First-principles data

tetragonal Fe$_4$Co$_5$Ni (P4/mmm); r2SCAN (remark: another spin order may be lower); magnetic moment per formula unit: 21.20 μB
KPt2In3 (C2/m); r2SCAN; magnetic moment per formula unit: 0.00 μB
YZr2N3 (I4/mmm); PBEsol; magnetic moment per formula unit: 0.00 μB
tetragonal Cu$_{15}$In$_4$CrS$_{20}$ (I$\bar{4}$); r²SCAN+rVV10; magnetic moment per formula unit: 0.00 μB
ErCuS2 (Pnma); r2SCAN (remark: 4f moments left out); magnetic moment per formula unit: 0.00 μB
orthorhombic ditellurium bromide (Te$_2$Br) (Pmmn); r2SCAN; magnetic moment per formula unit: 0.00 μB
trigonal Mg$_4$NiZnGe$_2$ (P$\bar{3}$m1); PBE; magnetic moment per formula unit: 0.00 μB
hexagonal HfZr$_2$ (P6/mmm); r2SCAN; magnetic moment per formula unit: 0.00 μB
trigonal cobalt chloride (CoCl$_2$) (P$\bar{3}$m1); LDA (VWN) (remark: other calculations of this phase find no net moment); magnetic moment per formula unit: 3.0 μB
triclinic FeC$_3$O$_3$S (P$\bar{1}$); r2SCAN; magnetic moment per formula unit: 0.00 μB
TaRu2 (Immm); r2SCAN; magnetic moment per formula unit: 0.00 μB
tetragonal HfCoRh$_2$ (P4/mmm); r2SCAN; magnetic moment per formula unit: 2.4 μB
hexagonal Nb$_7$Ge$_3$ (P6$_3$mc); r2SCAN; magnetic moment per formula unit: 0.00 μB
orthorhombic LaI$_5$ (P2$_1$2$_1$2); r²SCAN+rVV10; magnetic moment per formula unit: 0.00 μB
Cr2Co3O8 (Cmce); PBE+U (remark: another spin order may be lower); magnetic moment per formula unit: 11.00 μB
tetragonal CuZnO$_2$ (P$\bar{4}$m2); r²SCAN+rVV10; magnetic moment per formula unit: 1.00 μB